DFT results

rhombohedral Pb2Rh3S2(0001) surface (R-3m) | the study of adsorption in BEEF-vdW (on RPBE's structures) | BEEF-vdW ensemble spread of the H* binding energy 0.10 eV | BEEF-vdW ensemble spread of the S* binding energy 0.17 eV | spread of the difference between the H* and S* binding energies across the BEEF-vdW ensemble 0.19 eV